{"formula": "Fe3Ir", "sg": "Immm", "xc": "r²SCAN", "average Bader charge of Fe [e]": 0.36, "average Bader charge of Ir [e]": -1.09}